When C8H5ClN4 (P-1) is calculated with r2SCAN+rVV10, the 2p orbital population per C atom (occupied states) is 2.6, the occupied C 2p band center relative to the valence band maximum is -5.45 eV, the 1s orbital population per H atom (occupied states) is 0.7, the occupied H 1s band center relative to the valence band maximum is -6.13 eV, the 2p orbital population per N atom (occupied states) is 3.7 and the occupied N 2p band center relative to the valence band maximum is -3.86 eV.
When BaCaPd4In2 (P-6m2) is calculated with DFT-r2SCAN, the 5p orbital population per In atom (occupied states) is 2.2 and the occupied In 5p band center relative to the Fermi level is -2.65 eV.
When V4Re (R-3m) is calculated with DFT-r2SCAN, the 3d orbital population per V atom (occupied states) is 4.0, the occupied V 3d band center relative to the Fermi level is -1.53 eV, the 5d orbital population per Re atom (occupied states) is 6.1 and the occupied Re 5d band center relative to the Fermi level is -2.68 eV.
We ran DFT-r2SCAN on Ti4GeSi (P4/mcc) and found that its 3d orbital population per Ti atom (occupied states) is 3.0, its occupied Ti 3d band center relative to the Fermi level is -1.27 eV, its 4s orbital population per Ge atom (occupied states) is 1.3, its occupied Ge 4s band center relative to the Fermi level is -9.21 eV, its 4p orbital population per Ge atom (occupied states) is 3.2 and its occupied Ge 4p band center relative to the Fermi level is -3.39 eV.
When Rb4Pu3HfSe8 (R-3m) is calculated with r2SCAN+rVV10, the 4p orbital population per Rb atom (occupied states) is 6.0, the occupied Rb 4p band center relative to the Fermi level is -12.56 eV, the 6d orbital population per Pu atom (occupied states) is 1.9, the 5f orbital population per Pu atom (occupied states) is 5.5, the occupied Pu 5f band center relative to the Fermi level is -1.00 eV and the 5d orbital population per Hf atom (occupied states) is 2.5.
We ran r2SCAN+rVV10 on Ra2N2I (C2/c) and found that its 2p orbital population per N atom (occupied states) is 3.7, its occupied N 2p band center relative to the Fermi level is -4.43 eV, its 5p orbital population per I atom (occupied states) is 5.6 and its occupied I 5p band center relative to the Fermi level is -4.39 eV.
When LiCa2Mn2Si5O14(OH) (P-1) is calculated with r2SCAN+U, the 2p orbital population per O atom (occupied states) is 5.2 and the occupied O 2p band center relative to the valence band maximum is -4.22 eV.
We ran DFT-r2SCAN on Mg6In2Sn (P4_2/mnm) and found that its 5p orbital population per Sn atom (occupied states) is 3.4 and its occupied Sn 5p band center relative to the Fermi level is -2.95 eV.
We ran DFT-r2SCAN on Ca3Ni2Sn4 (C2/m) and found that its 3d orbital population per Ni atom (occupied states) is 9.0, its occupied Ni 3d band center relative to the Fermi level is -1.71 eV, its 5s orbital population per Sn atom (occupied states) is 1.6, its occupied Sn 5s band center relative to the Fermi level is -7.47 eV, its 5p orbital population per Sn atom (occupied states) is 3.4 and its occupied Sn 5p band center relative to the Fermi level is -2.46 eV.
When Nb4Pd (C2/m) is calculated with DFT-r2SCAN, the 4d orbital population per Nb atom (occupied states) is 4.2, the occupied Nb 4d band center relative to the Fermi level is -1.96 eV, the 4d orbital population per Pd atom (occupied states) is 9.1 and the occupied Pd 4d band center relative to the Fermi level is -3.64 eV.
We ran DFT-r2SCAN on Ti2NiAl (I4/mmm) and found that its 3d orbital population per Ti atom (occupied states) is 2.9, its occupied Ti 3d band center relative to the Fermi level is -1.51 eV, its 3d orbital population per Ni atom (occupied states) is 8.9, its occupied Ni 3d band center relative to the Fermi level is -2.35 eV, its 3p orbital population per Al atom (occupied states) is 2.7 and its occupied Al 3p band center relative to the Fermi level is -2.96 eV.
We ran DFT-r2SCAN on Ti2Pd9Bi (P4/mmm) and found that its 6p orbital population per Bi atom (occupied states) is 3.1 and its occupied Bi 6p band center relative to the Fermi level is -4.47 eV.
When Ba3Bi2MgO9 (P-3m1) is calculated with DFT-r2SCAN, the 5p orbital population per Ba atom (occupied states) is 5.9, the occupied Ba 5p band center relative to the Fermi level is -10.44 eV, the 6s orbital population per Bi atom (occupied states) is 0.9, the occupied Bi 6s band center relative to the Fermi level is -8.65 eV, the 6p orbital population per Bi atom (occupied states) is 1.1 and the occupied Bi 6p band center relative to the Fermi level is -3.89 eV.
When Y2Rh3Si5 (Ibam) is calculated with DFT-r2SCAN, the 4d orbital population per Y atom (occupied states) is 2.2, the occupied Y 4d band center relative to the Fermi level is -2.90 eV, the 4d orbital population per Rh atom (occupied states) is 8.4, the occupied Rh 4d band center relative to the Fermi level is -3.48 eV, the 3p orbital population per Si atom (occupied states) is 2.8 and the occupied Si 3p band center relative to the Fermi level is -4.01 eV.
When NaSb(SO4)2 (C2/m) is calculated with DFT-r2SCAN, the 2p orbital population per O atom (occupied states) is 4.9 and the occupied O 2p band center relative to the valence band maximum is -3.74 eV.
When BaMg2RuGa (P4/mmm) is calculated with DFT-r2SCAN, the 5p orbital population per Ba atom (occupied states) is 6.0, the occupied Ba 5p band center relative to the Fermi level is -14.05 eV, the 4d orbital population per Ru atom (occupied states) is 8.1, the occupied Ru 4d band center relative to the Fermi level is -1.64 eV, the 4s orbital population per Ga atom (occupied states) is 1.5 and the occupied Ga 4s band center relative to the Fermi level is -5.74 eV.